Simulation summary

Task: estimate the DFT (r2SCAN) result for monoclinic ScCmGe₂O₇ in #5.
Answer: unit cell volume (22 atoms) 295.5 Å³

Q: What does DFT (r2SCAN) give for Cd5PbSe6 in C2/m?
A: The conventional cell volume (Z = 2) is 575.3 Å³.